First-principles data

orthorhombic TiBrF3 (Cmc2_1, #36) was studied in rev-vdW-DF2, where its energy above competing phases equals 16 meV/atom.

Within VASP (PBEsol with hybrid band edges), BP doped to 10^16.3 cm⁻³ with silicon, grown at 1100 °C in 10^−3 bar of hydrogen with the anion chemical potential a fraction 1 of the way from the anion-poor to the anion-rich limit, and subsequently annealed at 1100 °C (remark: an upper limit) is found to have a log10 of the holes per cm³ of 0.0000.

Within r2SCAN, from the optical spectrum, Sr3N (P63/mcm) is found to have a plasma energy of the free electrons of 2.86 eV.

Within r2SCAN+D3(BJ), a sheet of WMoSe3Te (C2/m) (1 layer) is found to have a cleavage energy of 0.44 J/m².

Within HSE06, monoclinic UB2O6 (C2, #5) is found to have a calculated band gap of 4.77 eV.

Within PET-OMAD-S (machine-learned potential), tetragonal AlB2P2As (I-4m2, #119) (remark: without LO-TO splitting) is found to have a highest zone-center phonon of 687 cm⁻¹.

Be2(BO3)(HF2) (R32) was studied in HSE06, where its calculated least direct gap equals 7.99 eV, its density equals 1.76 g/cm³ and its energy above competing phases equals 72 meV/atom.

Within HSE06, trigonal PtK2C2 (P-3m1, #164) is found to have a calculated band gap of 1.62 eV.

tetragonal TiCs2OF4 (P4mm, #99) was studied in HSE06, where its calculated least direct gap equals 6.07 eV.

Within vdW-DF-C09, tetragonal NbTaK2O6 (P4mm, #99) (-1% biaxial strain parallel to (001)) (remark: doubtful) is found to have a hole mass (harmonic mean over directions) of 1.450 m_e.

orthorhombic Ni3La2 (Cmce, #64) was studied in r2SCAN, where its magnetic moment equals 0.00 μB per atom.

Within a learned potential, harmonic, on a structure that the potential relaxed and DFT didn't, tetragonal Li2SiN2 (I-42d, #122) is found to have a lowest optical phonon at Γ (negative if imaginary) by a learned potential of 210 cm⁻¹, a highest phonon at Γ without the LO shift by a learned potential of 950 cm⁻¹, a lowest phonon among the waves that double the cell (negative if imaginary) by a learned potential of 122 cm⁻¹, a most imaginary phonon (negative, or 0 if there is none) by a learned potential of 0 cm⁻¹, a top of the phonon spectrum by a learned potential of 1057 cm⁻¹ and a mean phonon frequency by a learned potential of 516 cm⁻¹.

A freestanding sheet of tetragonal Fe2PCl (P4mm, #99) (2L) was studied in LDA (remark: doubtful), where its cleavage energy equals 0.44 J/m².

tetragonal Al3Sc (P4/mmm, #123) (ε_biaxial = -1.5%, strain plane (001)) was studied in RPBE, where its density of states within about 0.4 eV of the Fermi level equals 0.333 states/eV per atom.

hexagonal Nb2CN (P-6m2, #187) was studied in PBE, where its density of states within about 0.2 eV of the Fermi level equals 0.417 states/eV per atom.

orthorhombic AlInCs2H6 (Cmcm, #63) was studied in HSE06, where its calculated band gap equals 1.38 eV.